rhodonite (manganese metasilicate) / r²SCAN+U / unit cell volume (Z = 10) 582.5 Å³
GeSb₂Se₄ (I-4m2, #119) / MACE-MPA-0 (machine-learned potential) / unit cell volume (Z = 2) 371.1 Å³
SnGeTe₂ (Pm, #6) / DFT-LDA / unit cell volume 112.1 Å³ / number of formula units Z 1 / volume per atom 28.04 Å³
SnGe5N8 (R-3m) / PET-MAD-S 1.6 (machine-learned potential) / unit cell volume (hexagonal axes) 439.4 Å³ / number of formula units Z 3 / volume per atom 10.46 Å³
MnCu₂SO₆ (R3, #146) / CHGNet 0.3.0 (machine-learned potential) / unit cell volume (hexagonal axes, Z = 3) 296.9 Å³
In2GeSiO7 (Cm) / DFT (PBEsol) / unit cell volume (Z = 2) 274.5 Å³ / volume per atom 12.48 Å³
Ti₃MoWAl (I4/mmm, #139) / EAM (force field) (remark: doubtful: it relaxed to a cell whose proportions differ from the given one's by over 8%) / unit cell volume 406.5 Å³ / number of formula units Z 4 / volume per atom 16.94 Å³
La₂SnTe (R-3m, #166) / r2SCAN meta-GGA / unit cell volume (hexagonal axes, Z = 3) 426.6 Å³
PtSeTe (P3m1, #156) / PET-MAD-S 1.6 (machine-learned potential) (remark: doubtful: it relaxed to a cell whose proportions differ from the given one's by over 8%) / unit cell volume (Z = 1) 72.39 Å³ / volume per atom 24.13 Å³
copper(I) sulfide (Fm-3m, #225) / r2SCAN meta-GGA / unit cell volume 169.0 Å³ / number of formula units Z 4 / volume per atom 14.08 Å³
Ce₃O₂Se₃ (I4/mmm, #139) / r2SCAN meta-GGA / unit cell volume (Z = 2) 363.2 Å³
GdAu2Si2 (I4/mmm) / DFT (PBEsol) / unit cell volume (10 atoms) 181.5 Å³